DFT results

When niobium on the aluminum site in α-alumina [R-3c] is calculated with DD-RSH-CAM, the zero-phonon line for electron capture in charge state +2 is 5.67 eV, the lattice reorganization energy λ (e⁻ capture, initial q = +2) is 1.24 eV, the mean energy of the phonons coupled to electron capture by a center of charge +2 is 104 meV, the HR factor S, lower limit (e⁻ capture, charge state +2) is 12.0, the configuration-coordinate crossing-point barrier for electron capture by the +2 charge state is 3.94 eV and the photoluminescence peak energy for radiative recombination of a conduction-band electron with the defect in charge state +2 is 4.43 eV. When europium iron garnet [Ia-3d] is calculated with r²SCAN+U, the bulk modulus B0 is 153 GPa. As measured, it has a bulk modulus of 155 GPa (garnet, single crystal, 298 K, from single-crystal stiffnesses). When a-Si0.77Ca0.23Ox is calculated with r²SCAN+rVV10 (remark: a learned potential made the glass; this method failed its lab check; its conductivities tend to be low), the kAF (T = 600 K) is 1.02 W/(m·K). When Ag7Au [Fm-3m] is calculated with r2SCAN meta-GGA, the EFG Vzz (Au) is 0.00 ×10²¹ V/m². We ran HSE06 hybrid DFT on Sr4GeSe5 [I4] (on the lattice of Ca4GeSe5) and found that its mean nearest-neighbour (NN) spacing is 2.827 Å and its average Sr-site bond length (6 nearest neighbors) is 2.979 Å. When Na2InI3 [Immm] is calculated with TASK (remark: doubtful), the CBM effective mass is 0.35 m0. We ran r²SCAN+U on CaLaPuO6 [P-31c] and found that its total magnetic moment per atom is 0.00 μB/atom. We ran rev-vdW-DF2 on V3ZrS8 [R-3m] and found that its formation energy per atom is -1.12 eV per atom. We ran r2SCAN meta-GGA on Sc6Ag3Zn [P2_1/m] and found that its number of electrons in occupied 3d states per Sc atom is 1.9, its scandium 3d band centre (filled states only, Fermi level at zero) is -1.33 eV, its number of electrons in occupied 4d states per Ag atom is 9.7, its silver 4d band centre (filled states only, Fermi level at zero) is -5.30 eV, its number of electrons in occupied 3d states per Zn atom is 9.9 and its zinc 3d band centre (filled states only, Fermi level at zero) is -7.28 eV. We ran r2SCAN meta-GGA on ordered CuIn1.5Ga4.5 [Immm] and found that its plasma frequency is 6.53 eV, its RMS Fermi velocity is 9.71 ×10⁵ m/s, its product of electrical resistivity ρ and carrier mean free path λ is 11.9 ×10⁻¹⁶ Ω m², its min. plasma freq. is 6.05 eV, its maximum plasma frequency is 7.15 eV and its best-axis ρλ is 10.4 ×10⁻¹⁶ Ω m². We ran r²SCAN+rVV10 with HSE06 band edges on a MoP2(010)/MgGeP2(110) Schottky contact (remark: this method failed a lab check: a barrier's change between two metals on one substrate) and found that its barrier height ΦBn is 0.94 eV and its barrier height ΦBp is 1.15 eV. When Zr2CO6 [P-1] is calculated with r²SCAN+rVV10, the crystallographic density Dx is 4.32 g cm⁻³. When the 121Sb Mössbauer effect in SrCu2SbAs [P4/nmm] is calculated with r2SCAN meta-GGA, the Sb isomer shift relative to InSb is 1.63 mm/s, the Sb Mössbauer quadrupole coupling constant e²qQ is -0.39 mm/s, the EFG Vzz (Sb) is 0.89 ×10²¹ V/m² and the asymmetry parameter of the electric field gradient at Sb is 0.00. We ran r²SCAN+rVV10 with HSE06 band edges on Bi2Te2S(0001) with a ferroelectric orthorhombic HfO2(100) overlayer and found that its valence band offset ΔEv (positive if lower in Bi2Te2S) is -2.64 eV and its conduction band offset ΔEc (positive if lower in Bi2Te2S) is 3.17 eV. When KNa2As [Immm] is calculated with r2SCAN meta-GGA (remark: doubtful), the ε∞ (isotropic average) is 6.464 and the polarization-averaged long-wavelength refractive index is 2.542. When Sc2Mn3 [Cmce] is calculated with r2SCAN meta-GGA, the stiffness coefficient c44 is 19.2 GPa, the stiffness coefficient c55 is 56.4 GPa and the stiffness coefficient c66 is 45.4 GPa. We ran r2SCAN meta-GGA on defect zinc-blende Si3P4(100) surface (top layer Si, then 2 P, from the bulk band edges) and found that its valence band maximum below the vacuum level is 5.06 eV. When Ca2AgBiS4 [Fmm2] is calculated with r2SCAN meta-GGA, the formation energy relative to the convex hull is 13 meV/atom, the atomisation energy per atom is 4.02 eV per atom, the crystallographic density Dx is 4.73 g cm⁻³ and the formation enthalpy with spin-orbit coupling is -1.338 eV per atom. We ran r²SCAN+U on LiCoRuF6 [P-31c] and found that its hole effective density of states (Nv) at 300 K is 2.3e+21 per cm³, its spacing between the uppermost valence band and the next one of like spin is 0.00 eV and its splitting between the highest spin-up and highest spin-down valence states is 0.29 eV. When ZrW6Mo5 [Immm] is calculated with r2SCAN meta-GGA, the DOS(EF) (with SOC) is 0.43 per eV per atom. We ran r²SCAN with HSE06's shift on a-Se0.58Ge0.42 (remark: a learned potential made the glass) and found that its real part of the refractive index at 1550 nm is 2.886. When Na4MgU3N8 [R-3m] is calculated with r²SCAN shifted to the HSE06 gap, the long-wavelength limit of the optical refractive index n∞ is 2.48, the optical dielectric constant is 6.13, the index of refraction n for 589 nm light is 2.64, the zero-frequency electronic birefringence Δn(0) is 0.467, the birefringence at 589 nm is 0.558 and the Abbe value is 11. When SrRh4Sb12 [Im-3] is calculated with r2SCAN meta-GGA, the formation energy per atom is -0.50 eV per atom. When Ta3Si/HfO2 is calculated with r2SCAN meta-GGA (remark: a learned potential made the glass), the work function of the separated electrode is 3.966 eV and the unrelaxed work of separation is 2.597 J m⁻². When Fe3Al4 [I4/mmm] is calculated with r2SCAN meta-GGA, the mean Fe Bader volume is 17.5 Å³ and the mean Al Bader volume is 9.1 Å³. When a missing hydrogen atom in C4H4BrN2NaO3 [C2/c] (site 8f at 0.21 0.04 0.23, in equilibrium with the phases into which the crystal would decompose) is calculated with r²SCAN+rVV10 with HSE06 band edges, the formation energy (EF = Eg/2) is 0.28 eV. We ran MACE-MPA-0 (machine-learned potential) on ScIn2AlN4 [R3m] and found that its formation energy per atom is -0.59 eV per atom. When Cd2WMoO8 [I-4] is calculated with the RPA on the bulk modulus (on r²SCAN's orbitals), the bulk modulus in the random-phase approximation is 106 GPa. When aluminum on the zinc site in Cd2ZnSe3 [Imm2] is calculated with HSE06 hybrid DFT, the (+1/0) donor level above the valence band is 1.69 eV and the (+1/0) donor level below the conduction band is 0.02 eV. We ran r2SCAN meta-GGA on PrPd3O4 [Pm-3n] and found that its cell volume per atom is 12.8 Å³ per atom. We ran r2SCAN meta-GGA on the (100) surface of B11 TiAu [P4/nmm] (ending in half a plane of TiAu over TiAu) and found that its outward shift δz of outer Ti atoms with respect to mid-slab is -0.29 Å and its outward shift δz of outer Au atoms with respect to mid-slab is -0.13 Å. When BaMgO2 [P3121] is calculated with r2SCAN meta-GGA, the wavenumber of the most intense infrared band is 165 1/cm, the integrated molar absorption coefficient of the strongest IR band is 444 km/mol, the sum of IR intensities is 2247 km/mol and the frequency of the highest polar LO mode is 669 1/cm.